First-principles data

## Ag1 Cu1 Ge1 S3 [P1]
HSE06 results
remark: doubtful: it includes the strain energy of another functional's geometry
alloy formation enthalpy from the Imm2 parent compounds Cu2GeS3 and Ag2GeS3: 2.632 meV atom⁻¹